Calculated properties

We ran LDA on Al10CoMo [R-3, no. 148] and found that its volume of the unit cell (hexagonal axes) is 514.7 Å³ and its number of atoms in the cell is 36.
When In3Cu2Si2 [C2/m, no. 12] is calculated with HSE12 (remark: doubtful: it relaxed to a cell whose proportions differ from the given one's by over 8%), the volume of the unit cell is 263.4 Å³ and the number of atoms in the cell is 14.